NaCl-type GaP by HSE06 => cell volume V 133.9 Å³, number of formula units Z 4, volume per atom 16.74 Å³